First-principles data

r2SCAN predicts that NaNpO3 in Cc has an energy above hull of 51 meV/atom, a cohesive energy of 5.72 eV/atom, a density of 7.15 g/cm³ and a formation energy with spin-orbit coupling of -2.961 eV/atom.